Calculated properties

compound & symmetry & functional & result \\
\hline
Ga2CoY2 & #12 & PBEsol & unit cell volume (Z = 4) 392.8 Å³ \\
MgCa7 & #225 & r2SCAN & unit cell volume (32 atoms) 1288 Å³; volume per atom 40.24 Å³ \\
Na2Rb3CsP2 & #156 & PBEsol & unit cell volume (8 atoms) 272.2 Å³ \\
MoN & F-43m & MS2 & unit cell volume 99.24 Å³; number of atoms in the cell 8 \\